First-principles data

1. ScTaO4 (space group P21/c), start: r²SCAN: G0W0 from r2SCAN least direct gap by G0W0 from r2SCAN 5.94 eV, excess of the least direct gap over the band gap by G0W0 from r2SCAN 0.00 eV
2. monoclinic AlNbO₄ (space group C2/m), start: r²SCAN: G0W0 from r2SCAN least direct gap by G0W0 from r2SCAN 6.15 eV, excess of the least direct gap over the band gap by G0W0 from r2SCAN 0.21 eV